Experimental results

Experiment gives CdTe (cubic, F-43m, Z = 4) a cell volume V of 272.2 Å³.
Experiment gives Rh (fcc, Fm-3m, 4 atoms per cell) a cell volume V of 55.74 Å³.